Calculated properties

rock salt SSc / r²SCAN / volume of the conventional unit cell (Z = 4): 142.0 Å³
L12 CdPt3 / PET-OMAD-S (machine-learned potential) / volume of the unit cell (Z = 1): 62.91 Å³
cubic Cu2ZnZr (Fm-3m) / PBEsol / unit-cell volume (Z = 4): 229.6 Å³ / volume per atom: 14.35 Å³
monoclinic BiTe2 (C2/m) / PET-OMat-S (machine-learned potential) / volume of the conventional unit cell: 428.5 Å³ / number of atoms in the cell: 12
rutile IrO2 / r²SCAN / cell volume V (6 atoms): 63.68 Å³
RbZnAs (P-6m2) / r2SCAN+rVV10 / volume of the conventional unit cell (Z = 1): 83.31 Å³
rhombohedral Cl6Cs2GaLi (R-3m) / PBEsol / conventional cell volume (hexagonal axes): 1546 Å³ / number of formula units Z: 6
monoclinic AlAs2Ga2P (Cm) / PET-OMat-S (machine-learned potential) / unit cell volume (12 atoms): 272.5 Å³